First-principles data

We ran PBEsol on InGa3O6 (space group R-3) (remark: doubtful) and found that its c-axis component of the lattice thermal conductivity tensor at 300 K is 4.829 W m⁻¹ K⁻¹.